Simulation summary

| Crystal | Space group | Method | Result |
|---|---|---|---|
| ScTa | Pmmn | PBE | cell volume 82.31 Å³; number of formula units Z 2 |
| Hf2SiGe3N8 | C2/m | r2SCAN+D3(BJ)-ATM | cell volume 302.9 Å³; number of formula units Z 2 |
| ZrCo2Al | Pm-3m | PBEsol | cell volume 216.9 Å³; number of atoms in the cell 16 |
| Ti2Nb4Ni9 | C2/m | MACE-MPA-0 (machine-learned potential) | cell volume 404.5 Å³; number of atoms in the cell 30 |
| Sr4CaO5 | P63/mmc | r²SCAN | cell volume 330.4 Å³; number of formula units Z 2 |
| KLiZnTe2 | I-4m2 | r²SCAN | cell volume 285.4 Å³; number of atoms in the cell 10; volume per atom 28.54 Å³ |
| BaAl2O4 | R-3m | r2SCANh | cell volume (hexagonal axes, Z = 6) 640.5 Å³ |
| Ra3BaCo4O12 | P-6m2 | r2SCAN+U | cell volume 276.8 Å³; number of atoms in the cell 20 |